| Compound | Space group | Case | Method | Remark | Result |
|---|---|---|---|---|---|
| low quartz (SiO₂) | - | silicon vacancy (VSi) | DFT-r2SCAN | the host may rearrange around v_Si(-2) | metastable (2-/-) charge transition level above the VBM 3.35 eV |
| HfO2 | Pca21 | vacancy of Hf next to a vacancy of O | DFT-HSE06 | v_Hf–v_O(-6) may not be converged | metastable (6-/5-) charge transition level above the VBM 5.71 eV; metastable (6-/5-) charge transition level below the CBM 0.37 eV |
| wurtzite BeO | P6₃mc | boron-on-beryllium substitution adjacent to a hydrogen interstitial (B_Be–Hᵢ) | DFT-HSE06 | - | metastable (+/2+) charge transition level above the VBM 5.26 eV; metastable (+/2+) charge transition level below the CBM 4.32 eV; metastable (0/+) charge transition level above the VBM 3.76 eV; metastable (0/+) charge transition level below the CBM 5.81 eV; metastable (-/0) charge transition level above the VBM 8.13 eV; metastable (-/0) charge transition level below the CBM 1.45 eV |
| diamond cubic Si | - | carbon at a substitutional site adjacent to a copper interstitial (C_Si–Cuᵢ) | DFT-r2SCAN | C_Si–Cu_i(0) is lower with its parts further apart; the host may rearrange around C_Si–Cu_i(-1) | metastable (-/0) charge transition level above the VBM 0.80 eV |
| bixbyite Y₂O₃ | - | germanium-on-yttrium substitution adjacent to a nitrogen-on-oxygen substitution (GeY–NO) | DFT-HSE06 | - | metastable (2-/-) charge transition level above the VBM 3.64 eV; metastable (2-/-) charge transition level below the CBM 2.02 eV |
| zinc-blende Si₀.₅Ge₀.₅ | - | germanium vacancy adjacent to a fluorine interstitial (V_Ge–Fᵢ), atomically ordered alloy | DFT-r2SCAN | v_Ge–F_i(+1) can rearrange into a lower defect; v_Ge–F_i(0) can rearrange into a lower defect; v_Ge–F_i can rearrange into a lower defect | metastable (0/+) charge transition level above the VBM 0.00 eV |
| hexagonal GaN | - | arsenic-on-nitrogen substitution adjacent to a hydrogen interstitial (As_N–Hᵢ) | DFT-r2SCAN | - | metastable (-/0) charge transition level above the VBM 1.48 eV |
| tetragonal HfSiO₄ | I4₁/amd | nitrogen-on-oxygen substitution adjacent to an oxygen vacancy (NO–VO) | DFT-HSE06 | - | metastable (2-/-) charge transition level above the VBM 6.87 eV; metastable (2-/-) charge transition level below the CBM 0.37 eV; metastable (3-/2-) charge transition level above the VBM 6.59 eV; metastable (3-/2-) charge transition level below the CBM 0.65 eV |